Computed values

| Formula | Space group | Theory | Result |
|---|---|---|---|
| GaN | C2/m | DFT-r2SCAN | conventional cell volume 95.96 Å³; number of atoms in the cell 8 |
| Mo2O5 | C2/c | r2SCAN+U | unit-cell volume 846.2 Å³; number of formula units Z 8 |
| cuprostibite (dicopper antimonide) | - | vdW-DF-cx | unit cell volume 96.12 Å³; number of formula units Z 2 |
| MnO3Cl | Cmc21, #36 | DFT-PBE | unit cell volume (Z = 4) 473.4 Å³ |
| Rh2Pb3Se3 | R-3, #148 | r2SCAN+rVV10 | unit cell volume (hexagonal axes, Z = 6) 1165 Å³ |
| PtLaMg2 | Cmcm, #63 | DFT-r2SCAN | conventional cell volume 375.4 Å³; number of formula units Z 4 |
| Mo10NbTa3Ti2 | Pmmm, #47 | DFT-PBEsol | cell volume V 252.8 Å³; number of atoms in the cell 16 |
| Al2In | P-3m1, #164 | SCAN | unit-cell volume (3 atoms) 58.32 Å³ |
| Ni2Fe6As3P | Pm, #6 | DFT-PBEsol | volume of the unit cell 139.0 Å³; number of formula units Z 1 |
| MnLi4OF5 | C2/m, #12 | r2SCAN+U | volume of the unit cell (22 atoms) 209.2 Å³ |
| molybdenum(VI) oxide | I-42d, #122 | r2SCAN+U | unit cell volume 542.4 Å³; number of atoms in the cell 32 |
| AlPtHf | P63/mmc, #194 | DFT-PBEsol | unit-cell volume 99.84 Å³; number of formula units Z 2 |